r2SCAN+rVV10 predicts that RbLaCdTe3 (Cmcm) has a shear modulus of 10 GPa and a Young's modulus (Y) of 25 GPa.
r2SCAN+rVV10 predicts that Mo2N(001) grown on Ba2HfS4(001) (remark: this method failed a lab check: work of separation) has an interfacial work of separation of 1.26 J/m2.
r²SCAN predicts that Zr2As3Se (P4mm, No. 99) has a λ⟨ω²⟩ (r2SCAN, with any SOC correction) of 125 meV² and an ωln of 17.8 meV.
HSE gives a lithium atom occupying a strontium lattice site (Li_Sr) in Sr2Bi2O5 (P21/m, No. 11) (site multiplicity 2, Wyckoff letter e, coordinates 0.11 0.25 0.15) (remark: further charges may be stable) an acceptor level (0/-1) above Ev of 0.97 eV and an acceptor level (0/-1) below Ec of 2.24 eV.